When the (041) surface of HfSb (Cmcm) is calculated with r2SCAN, the electron work function is 4.29 eV.
We ran PBEsol on the GdRhSi(110) surface (Pnma, orthorhombic) (thickness t = 3.7 Å) and found that its electron work function is 3.42 eV.
We ran r2SCAN on the ZrCu2As2(01-13) surface (P-3m1, trigonal) and found that its electron work function is 4.52 eV.
We ran r2SCAN on the WCo7(10-11) surface (P-6m2, hexagonal) (top layer 2 Co, then 2 Co and WCo) and found that its electron work function is 4.56 eV.